DFT results

Compound, Space group, System, Method, Result
BaGe2, Pnma, "(101) surface, ending in 2 Ge over Ba, from the bulk band edges", HSE06, surface ionization energy 4.08 eV
hcp hafnium, -, -, r2SCAN, formation energy 0.00 eV per atom